Computed values

NbNi4Pd in #216 by r2SCAN => small-sphere absorption in water over the 400–700 nm range 11 μm²/μm³, small-sphere absorption in water over the 700–1350 nm range 2.9 μm²/μm³